Calculated properties

crystal, symmetry, system, theory, remark, result
Ga4Ni4Ca3, "I-43m, cubic", -, r2SCAN, -, principal EFG component Vzz at the Ca site -5.63 ×10²¹ V/m²; Ca quadrupolar asymmetry parameter ηQ 0.00; abs(CQ) for Ca 5.56 MHz; max. NQR freq. (Ca) 1.19 MHz; principal EFG component Vzz at the Ni site -0.63 ×10²¹ V/m²; Ni quadrupolar asymmetry parameter ηQ 0.00
CsNaThTe3, P21/m, -, r2SCAN+rVV10, -, formation enthalpy -1.35 eV/atom
Sn2CdAs2, "R-3m, rhombohedral", "(11-20)-oriented surface, 8.1 Å film", r2SCAN, -, surface energy 0.52 J/m²
Mg4TeO7, "R3, rhombohedral", -, LDA, doubtful, effective mass of electrons 2.42 m0
TiFeF6, "P-1, triclinic", -, r2SCAN+U shifted to the HSE06 gap, -, calculated onset energy in excess of the band gap Eg 0.03 eV; direct optical absorption onset E_onset at 10 μm⁻¹ 2.41 eV; direct absorption coefficient at 589 nm 0.00 per μm; limiting efficiency of a 0.5-micrometre-thick solar cell based on the direct absorption spectrum 7.7 %
Sc2AsS, P4/nmm, -, r2SCAN, -, calculated density 4.27 g/cc; formation energy with respect to competing phases 18 meV atom⁻¹; atomisation energy per atom 5.33 eV/atom; electronic DOS g(EF) 0.36 per eV per atom
Sn3Cd3Th2, "Pmmm, orthorhombic", -, r2SCAN, -, Th 6d PDOS per atom integrated over occupied states 3.4; occupied Th 6d band center relative to the Fermi level -2.44 eV; Th 5f PDOS per atom integrated over occupied states 0.5; occupied Th 5f band center relative to the Fermi level -1.15 eV; Cd 4d PDOS per atom integrated over occupied states 9.9; occupied Cd 4d band center relative to the Fermi level -9.14 eV
NaBaAs, P-62m, (20-21) surface, r2SCAN, -, surface energy 0.62 J/m²
MgBaS2, -, "(001)-oriented film, about 9 Å thick (on the ordered crystal's own axes), with Ca for the outermost Ba", TASK, -, ionization potential (IP) 5.22 eV
Al2PtPd8, "C2/m, monoclinic", -, r2SCAN, -, mean Bader basin volume V_Bader of Pd 16.1 Å³; mean Bader basin volume V_Bader of Pt 19.0 Å³; mean Bader basin volume V_Bader of Al 6.6 Å³
Sn4CdS2Te3, "I4/mmm, tetragonal", on the lattice of PbSn4S2Te3, HSEsol, -, calculated E_gap 0.00 eV
Si3CCl7, C2/c, -, r2SCAN+rVV10, -, calculated smallest valence-to-conduction band separation at the same k-point 4.38 eV